Calculated properties

crystal  space group  system  method  result
triclinic C₁₀H₉Cl₂NO₃  P1̄, no. 2  -  r²SCAN+rVV10  m_e* (DOS) 7.4 m₀; effective conduction band density of states (300 K) 5.1e+20 cm^-3; ΔE to next CB 0.04 eV; hole effective mass 10 m₀; m*_DOS,h 11 m₀; effective density of states at the valence band edge at room temperature 8.6e+20 cm^-3
hexagonal ZrMn₂Be₃  P6/mmm, no. 191  double counting: fixed, bands: r2scan, kelvin: 600  r²SCAN+DMFT at 600 K with a fixed double counting, paramagnetic  DMFT bandgap E_g in the PM phase 0.0 eV; largest long-time local moment (z component, paramagnetic DMFT) 1.15 μ_B; maximum DMFT instantaneous local moment √⟨m_z²⟩ 2.27 μ_B
C4H6O3  P21/c  -  r²SCAN+rVV10  m_e* (DOS) 2.8 m₀; effective conduction band density of states (300 K) 1.2e+20 cm^-3; ΔE to next CB 0.07 eV; hole effective mass 5.3 m₀; m*_DOS,h 11 m₀; effective density of states at the valence band edge at room temperature 8.8e+20 cm^-3
Zr3Rh  Cmcm  -  DFT (r2SCAN)  single-crystal elastic constant C44 35.4 GPa; single-crystal elastic constant C55 49.8 GPa; single-crystal elastic constant C66 36.7 GPa